r2SCAN run on Cu2Al9 (P21/c) finished: shortest Al–neighbor distance in the first coordination shell = 2.461 angstrom, maximum first-shell Al–neighbour separation r_max = 3.141 angstrom